Calculated properties

With r²SCAN+U, we obtain for LiCoPO4 (space group C2/c) (at 600 K) a 50% thermal conductivity accumulation frequency of 93 cm^-1 and a 90% thermal conductivity accumulation frequency of 271 cm^-1.
With DFT (r2SCAN), we obtain for CaNb2O6 (space group C2/m, no. 12) (at 600 K) a 50% thermal conductivity accumulation frequency of 79 cm^-1 and a 90% thermal conductivity accumulation frequency of 451 cm^-1.
With r²SCAN+rVV10, we obtain for MnZrSe4 (space group C2/m) (at 300 K) a 50% thermal conductivity accumulation frequency of 42 cm^-1 and a 90% thermal conductivity accumulation frequency of 102 cm^-1.
With r²SCAN+U, we obtain for Cs2V4O9 (space group P42/m) (at 300 K) a 50% thermal conductivity accumulation frequency of 72 cm^-1 and a 90% thermal conductivity accumulation frequency of 494 cm^-1.
With DFT (r2SCAN), we obtain for Sr2B2O5 (space group P21/c) (at 600 K) a 50% thermal conductivity accumulation frequency of 45 cm^-1 and a 90% thermal conductivity accumulation frequency of 138 cm^-1.
With r²SCAN+rVV10, we obtain for ordered W0.5Mo0.5Se2 (space group P-6m2, no. 187) (at 300 K) a 50% thermal conductivity accumulation frequency of 66 cm^-1 and a 90% thermal conductivity accumulation frequency of 118 cm^-1.
With DFT (r2SCAN), we obtain for AgZn2GaSe4 (space group Pm, no. 6) (at 300 K) a 50% thermal conductivity accumulation frequency of 43 cm^-1 and a 90% thermal conductivity accumulation frequency of 106 cm^-1.
With DFT (r2SCAN), we obtain for In2RhS4 (space group Imma, no. 74) (at 600 K) a 50% thermal conductivity accumulation frequency of 37 cm^-1 and a 90% thermal conductivity accumulation frequency of 127 cm^-1.